orthorhombic Lu3Ni2TaO9 [P2_12_12_1, orthorhombic]
functional: r2SCAN+U
total magnetic moment: 0.00 μB per formula unit

tetragonal Sr2MnNbO6 [I4/mmm, tetragonal]
functional: r2SCAN+U
total magnetic moment: 0.00 μB per formula unit

Ba2ScWO6 [C2/m]
functional: r2SCAN+U
total magnetic moment: 0.00 μB per formula unit

tetragonal Zn15PbSn8Si8P32 [P-4, tetragonal]
functional: r2SCANh
total magnetic moment: 0.00 μB per formula unit

triclinic SbO2(CH4N2)(CH5PO3N2)3(OH) [P1, triclinic]
functional: HSE06+D3
total magnetic moment: 0.00 μB per formula unit

monoclinic Co3In2O8 [C2/m, monoclinic]
functional: r2SCAN+rVV10
total magnetic moment: 1.00 μB per formula unit

orthorhombic Au5In6Se12I [Fmm2, orthorhombic]
functional: HSEsol
total magnetic moment: 0.00 μB per formula unit

orthorhombic LiCdNp2O8 [Cmm2, orthorhombic]
functional: r2SCAN+U
total magnetic moment: 0.00 μB per formula unit

hexagonal ErPtAs [P6_3mc, hexagonal]
functional: PBE
remark: 4f moments left out
total magnetic moment: 0.00 μB per formula unit

rhombohedral InGaF6 [R-3, rhombohedral]
functional: r2SCAN+rVV10
total magnetic moment: 0.00 μB per formula unit

PtAlSi [F-43m]
functional: PBEsol
total magnetic moment: 0.00 μB per formula unit

orthorhombic LaIrSb [Pnma, orthorhombic]
functional: r2SCAN
total magnetic moment: 0.00 μB per formula unit

rhombohedral Hf4C2S3 [R3m, rhombohedral]
functional: r2SCAN
total magnetic moment: 0.00 μB per formula unit

TaPb7Se2 [P3m1]
functional: r2SCAN+rVV10
total magnetic moment: 0.00 μB per formula unit

LaCuAsO [P4/nmm]
functional: r2SCAN
total magnetic moment: 0.00 μB per formula unit

Mn5Ni [Amm2]
functional: r2SCAN
total magnetic moment: 0.00 μB per formula unit

TiAg [Pmma]
functional: LDA
remark: another spin order may be lower
total magnetic moment: 0.58 μB per formula unit

tetragonal AgZn2GaS4 [I-42m, tetragonal]
functional: HSEsol
total magnetic moment: 0.00 μB per formula unit

tetragonal CaPd2Si2 [I4/mmm, tetragonal]
functional: r2SCAN
total magnetic moment: 0.00 μB per formula unit

Y4Fe4Al [C2/m]
functional: r2SCAN
total magnetic moment: 0.00 μB per formula unit

cubic Mn3Rh4Bi [Im-3m, cubic]
functional: r2SCAN+rVV10
total magnetic moment: 14.2 μB per formula unit

monoclinic Mg2HgO3 [C2/m, monoclinic]
functional: r2SCAN+rVV10
total magnetic moment: 0.00 μB per formula unit

Pd3TlPbS2 [R-3m]
functional: r2SCAN
total magnetic moment: 0.00 μB per formula unit

monoclinic niobium monofluoride [C2/m, monoclinic]
functional: r2SCAN+rVV10
total magnetic moment: 0.00 μB per formula unit

tetragonal Sc5Co4Ni [P4/mmm, tetragonal]
functional: r2SCAN+rVV10
total magnetic moment: 1.19 μB per formula unit

monoclinic Li3Cu2AlSi2S8 [P2_1, monoclinic]
functional: HSE06
total magnetic moment: 0.00 μB per formula unit

trigonal Mg14Ti7O12N9 [P-3m1, trigonal]
functional: PBEsol
total magnetic moment: 0.00 μB per formula unit

trigonal GeSeS [P-3m1, trigonal]
functional: r2SCAN
total magnetic moment: 0.00 μB per formula unit

rhombohedral InGa2O4F [R3m, rhombohedral]
functional: r2SCAN+rVV10
total magnetic moment: 0.00 μB per formula unit

monoclinic YRhH4 [C2/m, monoclinic]
functional: r2SCAN
total magnetic moment: 0.00 μB per formula unit

tetragonal TiCu2P [I4_1/amd, tetragonal]
functional: r2SCAN
total magnetic moment: 0.00 μB per formula unit

monoclinic Mn2Pd8Al [C2/m, monoclinic]
functional: r2SCAN
total magnetic moment: 0.00 μB per formula unit